When AsBe₂Cs₂P (space group P6̄m2, hexagonal) is calculated with PET-OMat-S (machine-learned potential), the lowest Γ-point phonon frequency excluding acoustic modes (imaginary reported as negative) is -33.59 cm⁻¹.

When AuCN (space group R3m, rhombohedral) is calculated with r²SCAN+D3(BJ), the lowest Γ-point phonon frequency excluding acoustic modes (imaginary reported as negative) is 237.2 cm⁻¹.

When Fe2Ga2S5 (space group P-3m1) (+2.4% uniaxial strain along [11-20]) is calculated with r²SCAN+rVV10 (remark: not the ground state; doubtful: the cell may not be fully relaxed), the lowest Γ-point phonon frequency excluding acoustic modes (imaginary reported as negative) is -595.9 cm⁻¹.

We ran DFT (PBEsol) on PtTe₂ (space group Pnnm, orthorhombic) and found that its lowest Γ-point phonon frequency excluding acoustic modes (imaginary reported as negative) is 24.73 cm⁻¹.

We ran DFT (PBEsol) on GeNi₂Zn₂ (space group P3̄m1, trigonal) and found that its lowest Γ-point phonon frequency excluding acoustic modes (imaginary reported as negative) is 122.7 cm⁻¹.

We ran r2SCAN meta-GGA on LuHfZr2N4 (space group P2/m) and found that its lowest Γ-point phonon frequency excluding acoustic modes (imaginary reported as negative) is 119.7 cm⁻¹.

When ISSb (space group C2/m, monoclinic) is calculated with HSE06+D3(BJ), the lowest Γ-point phonon frequency excluding acoustic modes (imaginary reported as negative) is 34.07 cm⁻¹.

When HgO₂Sr (space group P6₃/mmc, hexagonal) (same cell size and shape as CaHgO₂) is calculated with DFT (PBEsol), the lowest Γ-point phonon frequency excluding acoustic modes (imaginary reported as negative) is -47.08 cm⁻¹, the ε∞ (isotropic average) is 4.252 and the n_avg (long-wavelength limit, mean over directions) is 2.062.

When HgMg₅O₆ (space group P2/m, monoclinic) is calculated with DFT (PBEsol), the lowest Γ-point phonon frequency excluding acoustic modes (imaginary reported as negative) is 82.82 cm⁻¹, the ε∞ (isotropic average) is 4.097, the orientation-averaged phonon thermal conductivity at 300 K is 4.697 W m⁻¹ K⁻¹, the directionally averaged lattice thermal conductivity at 300 K without isotope scattering is 4.761 W m⁻¹ K⁻¹ and the n_avg (long-wavelength limit, mean over directions) is 2.024.

When Ge₂Pt (space group Fm3̄m, cubic) (same cell size and shape as PtSn₂) is calculated with optB86b-vdW, the lowest Γ-point phonon frequency excluding acoustic modes (imaginary reported as negative) is 72.14 cm⁻¹.

We ran MACE-MPA-0 (machine-learned potential) on In2PbI4 (space group C2/m) and found that its lowest Γ-point phonon frequency excluding acoustic modes (imaginary reported as negative) is 25.61 cm⁻¹.

When CGe₄Si (space group I4̄m2, tetragonal) (at 3 GPa) is calculated with HISS, the lowest Γ-point phonon frequency excluding acoustic modes (imaginary reported as negative) is 95.83 cm⁻¹.

We ran PET-OMat-S (machine-learned potential) on MnP-type PdSi (uniaxial strain ∥ [001]: -3.6%, transverse dimensions constant) and found that its lowest Γ-point phonon frequency excluding acoustic modes (imaginary reported as negative) is 86.98 cm⁻¹.

When chalcopyrite CuGaSe2 (space group I-42d) (+2.25% biaxial strain in the (110) plane) is calculated with r2SCAN meta-GGA, the lowest Γ-point phonon frequency excluding acoustic modes (imaginary reported as negative) is 65.88 cm⁻¹.

When O₈SiSn₃ (space group R3̄, rhombohedral) is calculated with DFT (PBEsol), the lowest Γ-point phonon frequency excluding acoustic modes (imaginary reported as negative) is 87.71 cm⁻¹, the ε∞ (isotropic average) is 5.267 and the n_avg (long-wavelength limit, mean over directions) is 2.295.

We ran PET-OMat-S (machine-learned potential) on Co₃Ga₄Mn (space group P4/mmm, tetragonal) and found that its lowest Γ-point phonon frequency excluding acoustic modes (imaginary reported as negative) is 79.60 cm⁻¹.

When BaZrV2O8 (space group P-3m1) is calculated with HSE06 hybrid DFT, the lowest Γ-point phonon frequency excluding acoustic modes (imaginary reported as negative) is 12.19 cm⁻¹.

When AuLaP₂Zn (space group P3m1, trigonal) is calculated with r2SCAN meta-GGA, the lowest Γ-point phonon frequency excluding acoustic modes (imaginary reported as negative) is 53.83 cm⁻¹.

When MoTi₃ (space group Immm, orthorhombic) is calculated with DFT (PBEsol), the lowest Γ-point phonon frequency excluding acoustic modes (imaginary reported as negative) is 84.23 cm⁻¹, the electron-phonon coupling constant λ is 0.938 and the conduction-electron mean free path at 300 K is 1.935 nm.

We ran PET-MAD-S 1.6+D3(BJ) (machine-learned potential) on AlHfLiPd (space group F4̄3m, cubic) and found that its lowest Γ-point phonon frequency excluding acoustic modes (imaginary reported as negative) is 164.6 cm⁻¹.

We ran PET-OMat-S (machine-learned potential) on F₅Li₂MoO (space group Cm, monoclinic) and found that its lowest Γ-point phonon frequency excluding acoustic modes (imaginary reported as negative) is 159.1 cm⁻¹.

We ran DFT (PBEsol) on AgGaPt₂ (space group P4/mmm, tetragonal) and found that its lowest Γ-point phonon frequency excluding acoustic modes (imaginary reported as negative) is 68.64 cm⁻¹, its ρph(300 K) in the ab plane is 4.194 μΩ·cm, its ρc (phonon-limited, 300 K) is 3.262 μΩ·cm, its electron-phonon coupling constant λ is 0.154 and its conduction-electron mean free path at 300 K is 33.35 nm.

We ran r2SCAN meta-GGA on Al₄NbTi₃ (space group Pm, monoclinic) and found that its lowest Γ-point phonon frequency excluding acoustic modes (imaginary reported as negative) is 151.9 cm⁻¹.

We ran GFN1-xTB (tight binding) on AlGa₃InP₅ (space group R3m, rhombohedral) and found that its lowest Γ-point phonon frequency excluding acoustic modes (imaginary reported as negative) is 43.31 cm⁻¹.